First-principles data

CoBe3B2 (space group P6/mmm, No. 191); r²SCAN; magnetic moment: 0.57 μB/formula unit
BaGa2Se4 (space group Cccm, No. 66); r²SCAN; magnetic moment: 0.00 μB/formula unit
EuZnAl3 (space group F222, No. 22); r²SCAN (remark: another spin order may be lower); magnetic moment: 6.94 μB/formula unit
Ti2CoH6 (space group Fm-3m, No. 225); r²SCAN; magnetic moment: 2.01 μB/formula unit
KY2AsTe2 (space group P-3m1); r2SCAN+rVV10; magnetic moment: 0.00 μB/formula unit
NiBe3 (space group P4/mmm, No. 123); r²SCAN; magnetic moment: 0.00 μB/formula unit
Ca3(BO3)2 (space group R-3c, No. 167); r²SCAN; magnetic moment: 0.00 μB/formula unit
ThCr2Si2-type LaCo2P2; GGA-PBE (remark: other calculations of this phase find no net moment); magnetic moment: 0.95 μB/formula unit
Zr2TiN4 (space group C2/m); r²SCAN; magnetic moment: 0.00 μB/formula unit
SrCaPd (space group Pnma, No. 62); r²SCAN; magnetic moment: 0.00 μB/formula unit
Sr2Y6SbSe7 (space group Fm-3m); GGA-PBEsol; magnetic moment: 0.00 μB/formula unit
GeSi4C5 (space group I-4m2, No. 119); HSE06; magnetic moment: 0.00 μB/formula unit
BaSn2Bi2Sb2 (space group R-3m, No. 166); r2SCAN+rVV10; magnetic moment: 0.00 μB/formula unit
Sr2ReRhO6 (space group R-3, No. 148); r²SCAN (remark: another spin order may be lower); magnetic moment: 1.99 μB/formula unit
Ba2P7Br (space group P21/m, No. 11); r2SCAN+rVV10; magnetic moment: 0.00 μB/formula unit
CeTiGe (space group I4/mmm, No. 139); r²SCAN; magnetic moment: 2.65 μB/formula unit